DFT results

Calculations on thortveitite-type magnesium diarsenate (C2/m) with DFT (r2SCAN) yield a V_zz at the Mg nucleus of 1.24 ×10²¹ V/m², an EFG asymmetry (Mg) of 0.31, an absolute value of eQV_zz/h at the magnesium nucleus of 5.98 MHz, a maximum magnesium nuclear quadrupole resonance (NQR) frequency of 1.76 MHz, a V_zz at the As nucleus of 16.5 ×10²¹ V/m² and an EFG asymmetry (As) of 0.05.

With r2SCAN+rVV10, we obtain for C28H22N4O2 (P-1) a V_zz at the O nucleus of -15.1 ×10²¹ V/m², an EFG asymmetry (O) of 0.26, an absolute value of eQV_zz/h at the oxygen nucleus of 9.36 MHz and a maximum oxygen nuclear quadrupole resonance (NQR) frequency of 2.77 MHz.

Calculations on Hg2LiRbCl6 (R-3) with r2SCAN+rVV10 yield a V_zz at the Rb nucleus of -3.53 ×10²¹ V/m², an EFG asymmetry (Rb) of 0.00, an absolute value of eQV_zz/h at the rubidium nucleus of 11.4 MHz, a maximum rubidium nuclear quadrupole resonance (NQR) frequency of 5.71 MHz and a V_zz at the Li nucleus of -0.01 ×10²¹ V/m².

With DFT (r2SCAN), we obtain for RhSrN (P42/mmc) a V_zz at the Sr nucleus of -4.20 ×10²¹ V/m², an EFG asymmetry (Sr) of 0.00, an absolute value of eQV_zz/h at the strontium nucleus of 30.9 MHz, a maximum strontium nuclear quadrupole resonance (NQR) frequency of 5.16 MHz, a V_zz at the Rh nucleus of -14.3 ×10²¹ V/m² and an EFG asymmetry (Rh) of 0.02.

With DFT (r2SCAN), we obtain for Ti2Cu2In (P4/mbm) a V_zz at the Ti nucleus of 4.58 ×10²¹ V/m², an EFG asymmetry (Ti) of 0.08, an absolute value of eQV_zz/h at the titanium nucleus of 27.4 MHz, a maximum titanium nuclear quadrupole resonance (NQR) frequency of 5.86 MHz, a V_zz at the Cu nucleus of 2.57 ×10²¹ V/m² and an EFG asymmetry (Cu) of 0.18.

With DFT (r2SCAN), we obtain for Fe3Ni3Al2 (Pmmm) a V_zz at the Al nucleus of 0.63 ×10²¹ V/m², an EFG asymmetry (Al) of 0.60, an absolute value of eQV_zz/h at the aluminum nucleus of 2.22 MHz and a maximum aluminum nuclear quadrupole resonance (NQR) frequency of 0.628 MHz.

With DFT (r2SCAN), we obtain for Sc8SnS4 (I4/m) a V_zz at the Sn nucleus of 6.39 ×10²¹ V/m², an EFG asymmetry (Sn) of 0.00, a V_zz at the S nucleus of 1.22 ×10²¹ V/m², an EFG asymmetry (S) of 0.03, an absolute value of eQV_zz/h at the sulfur nucleus of 2.04 MHz and a maximum sulfur nuclear quadrupole resonance (NQR) frequency of 1.02 MHz.

With DFT (r2SCAN), we obtain for AuAg3Sc (Cm) a V_zz at the Sc nucleus of 1.36 ×10²¹ V/m², an EFG asymmetry (Sc) of 0.88, an absolute value of eQV_zz/h at the scandium nucleus of 7.21 MHz and a maximum scandium nuclear quadrupole resonance (NQR) frequency of 1.42 MHz.

Calculations on Ag2ZnP2O7 (P42/mnm) with DFT (r2SCAN) yield a V_zz at the Zn nucleus of 3.48 ×10²¹ V/m², an EFG asymmetry (Zn) of 0.00, an absolute value of eQV_zz/h at the zinc nucleus of 10.3 MHz, a maximum zinc nuclear quadrupole resonance (NQR) frequency of 3.08 MHz, a V_zz at the P nucleus of 6.12 ×10²¹ V/m² and an EFG asymmetry (P) of 0.14.

Calculations on RuSr3NaO6 (R-3c) with DFT (r2SCAN) yield a V_zz at the Na nucleus of -1.63 ×10²¹ V/m², an EFG asymmetry (Na) of 0.00, an absolute value of eQV_zz/h at the sodium nucleus of 4.10 MHz, a maximum sodium nuclear quadrupole resonance (NQR) frequency of 2.05 MHz, a V_zz at the Sr nucleus of -6.30 ×10²¹ V/m² and an EFG asymmetry (Sr) of 0.29.

Calculations on Ni3Mg2Sc3 (P63/mcm) with DFT (r2SCAN) yield a V_zz at the Sc nucleus of 1.92 ×10²¹ V/m², an EFG asymmetry (Sc) of 0.58, an absolute value of eQV_zz/h at the scandium nucleus of 10.2 MHz, a maximum scandium nuclear quadrupole resonance (NQR) frequency of 2.11 MHz, a V_zz at the Mg nucleus of 0.20 ×10²¹ V/m² and an EFG asymmetry (Mg) of 0.00.

With DFT (r2SCAN), we obtain for ScHfAg2Sn2 (P3m1) a V_zz at the Sc nucleus of -2.76 ×10²¹ V/m², an EFG asymmetry (Sc) of 0.00, an absolute value of eQV_zz/h at the scandium nucleus of 14.7 MHz, a maximum scandium nuclear quadrupole resonance (NQR) frequency of 3.15 MHz, a V_zz at the Hf nucleus of -15.4 ×10²¹ V/m² and an EFG asymmetry (Hf) of 0.00.